Calculated properties

| Crystal | Symmetry | Functional | Result |
|---|---|---|---|
| CsEuF3 | Pnma | DFT (r2SCAN) | cell volume (20 atoms) 431.4 Å³ |
| Ti₂Nb₃CN₄ | Immm, #71 | DFT (PBEsol) | unit cell volume 202.8 Å³; number of formula units Z 2; volume per atom 10.14 Å³ |
| RbK₂I₃ | Immm, #71 | hybrid DFT (HSE06) | volume of the unit cell 571.3 Å³; number of atoms in the cell 12; volume per atom 47.61 Å³ |
| Mn7Ir4Ga | I-4m2 | DFT (r2SCAN) | cell volume (24 atoms) 333.4 Å³ |
| SbAsV₂O₈ | P2, #3 | hybrid DFT (HSE06) | unit cell volume (12 atoms) 208.1 Å³ |
| Mg3WN3 | Cmcm | DFT (PBEsol) | unit-cell volume 320.5 Å³; number of atoms in the cell 28 |
| Ti₁₁Ge₄Si | I422, #97 | DFT (r2SCAN) | unit cell volume 514.9 Å³; number of formula units Z 2 |
| PaTe | Cmcm, #63 | vdW-DF-cx | cell volume 209.3 Å³; number of atoms in the cell 8 |
| AlPO4 | P21 | DFT (r2SCAN) | conventional cell volume 184.0 Å³; number of formula units Z 2; volume per atom 15.33 Å³ |
| MnCr₂O₆ | P4₂/mnm, #136 | r2SCAN+U | unit-cell volume (Z = 2) 169.4 Å³; volume per atom 9.410 Å³ |
| AlIn₂Ga₃As₆ | Cm, #8 | MACE-MPA-0+D3(BJ) (machine-learned potential) | cell volume 594.2 Å³; number of formula units Z 2 |
| ordered K₃Zn₀.₅Cd₀.₅H₅ | I4̄2m, #121 | PBEsol+D3 | volume of the unit cell 607.5 Å³; number of atoms in the cell 36 |